First-principles data

| Formula | Symmetry | Method | Remark | Result |
|---|---|---|---|---|
| Zr5CaBa4O15 | I-42m | r2SCAN | - | cell volume V 1453 Å³; number of formula units Z 4; volume per atom 14.53 Å³ |
| AlGa2Sb3 | Cmc21 | PBEsol | - | conventional cell volume 689.2 Å³; number of formula units Z 4; volume per atom 28.72 Å³ |
| PdCo3Si4 | R3 | PBEsol | - | unit cell volume (hexagonal axes) 272.7 Å³; number of atoms in the cell 24 |
| VAg2CsSeS3 | Ama2 | r2SCAN+rVV10 | - | cell volume V 872.3 Å³; number of formula units Z 4 |
| GaAgSSe | P3m1 | PBE+D3(BJ)-ATM | - | cell volume V 189.5 Å³; number of formula units Z 2 |
| Nb2PdSe6 | C2/m | rVV10 | - | volume of the conventional unit cell 413.2 Å³; number of atoms in the cell 18 |
| BiCaLi | F-43m | PBE | - | cell volume (Z = 4) 320.0 Å³ |
| copper germanium selenide | Cc | PET-MAD-S 1.6 (machine-learned potential) | - | volume of the conventional unit cell (Z = 4) 518.0 Å³; volume per atom 21.58 Å³ |
| Rh4CeB4 | P42/nmc | r2SCAN | - | volume of the conventional unit cell (Z = 2) 212.6 Å³; volume per atom 11.81 Å³ |
| PbMn2LaO6 | R32 | PBE+U | - | unit cell volume (hexagonal axes) 365.4 Å³; number of formula units Z 3; volume per atom 12.18 Å³ |
| V3Nb3O8 | Pmn21 | r2SCAN+U | - | cell volume V 315.0 Å³; number of formula units Z 2; volume per atom 11.25 Å³ |
| AuK3O2 | Ibam | SevenNet-l3i5 (machine-learned potential) | - | unit cell volume (Z = 4) 515.0 Å³; volume per atom 21.46 Å³ |
| Al3P2Sb | Imm2 | PBEsol | - | unit-cell volume (Z = 2) 275.4 Å³ |
| InAu2Mg3 | P4/mmm | LDA | - | unit cell volume (Z = 1) 110.3 Å³; volume per atom 18.38 Å³ |
| Sr2PbO3 | Immm | SevenNet-0 (machine-learned potential) | - | volume of the unit cell 220.7 Å³; number of formula units Z 2 |
| C4H16Cl6N2Pt | Immm | PET-MAD-S 1.6+D3(BJ) (machine-learned potential) | - | volume of the unit cell 759.1 Å³; number of atoms in the cell 58 |
| Co5Pd | P-3m1 | PET-OMat-S (machine-learned potential) | - | volume of the conventional unit cell (Z = 1) 70.58 Å³; volume per atom 11.76 Å³ |
| Cs4FeTe2I2 | Immm | r2SCAN+rVV10 | - | unit cell volume (Z = 4) 1624 Å³ |
| vacancy-ordered double perovskite cesium hexachlorotitanate | - | r2SCAN | - | unit-cell volume (Z = 4) 1107 Å³ |
| cubic PbTiO3 | Pm-3m | PBEsol | - | volume of the unit cell (5 atoms) 60.15 Å³ |
| WNbAl10 | P312 | WC | - | unit-cell volume (Z = 1) 187.2 Å³ |
| Mn3Nb2Si | R-3m | HSE06 | doubtful: the cells may be in different spin or electronic states, so their differences needn't come from the stated change | unit cell volume (hexagonal axes) 279.5 Å³; number of atoms in the cell 18; volume per atom 15.53 Å³ |
| CuYBaSe3 | Cmcm | WC | - | conventional cell volume 604.1 Å³; number of formula units Z 4; volume per atom 25.17 Å³ |
| dicalcium cuprate | Immm | PBEsol | - | unit cell volume (Z = 2) 146.5 Å³; volume per atom 12.21 Å³ |
| Zn4CdTe4S | I-4 | Stillinger-Weber (force field) | - | unit cell volume 550.5 Å³; number of formula units Z 2 |
| BiYGd | I4/mmm | r2SCAN | - | cell volume V 359.6 Å³; number of atoms in the cell 12 |
| In2NbO5 | P63/mmc | r2SCAN | - | cell volume (16 atoms) 235.7 Å³; volume per atom 14.73 Å³ |
| CuHfSiAs | P4/nmm | rev-vdW-DF2 | - | volume of the unit cell (8 atoms) 127.1 Å³ |
| CoNiRhAl | I-4m2 | PBEsol | - | cell volume (8 atoms) 95.34 Å³ |
| IrGe2 | Pnnm | HSE12s | - | conventional cell volume (Z = 2) 101.2 Å³ |
| ZrTiSe4 | C2/m | r2SCAN+D3(BJ) | - | unit-cell volume 284.8 Å³; number of formula units Z 2 |
| Cd4PbTe4Se | Imm2 | PET-MAD-S 1.6+D3(BJ) (machine-learned potential) | - | volume of the unit cell 709.8 Å³; number of atoms in the cell 20 |